{"formula": "Ag3Mg2RuO6", "sg": "C2/m, No. 12", "xc": "r2SCAN", "separation of the two highest valence bands in the VBM spin channel [eV]": 0.11}
{"formula": "La3Pd20Ge6", "sg": "Fm-3m", "xc": "r2SCAN", "absorptive part of the interband relative permittivity at 3 eV": 13, "absorptive part of the interband relative permittivity at 5 eV": 6.9}
{"formula": "Ti3Sn", "sg": "Pmmn, No. 59", "xc": "r2SCAN", "avg. Im ε_inter for λ from 800 to 2500 nm": 38}
{"formula": "Y2NiCoO6", "sg": "R-3, No. 148", "xc": "r2SCAN+U", "∂Eg/∂p [meV/GPa]": -2.2, "computed derivative of the band gap with respect to ln V [eV]": 0.39, "computed volume deformation potential of the minimum direct band gap [eV]": 0.13, "normalized volume derivative of the magnetic moment, (V/M)(dM/dV)": 0.52, "inverse volume compressibility [GPa]": 178}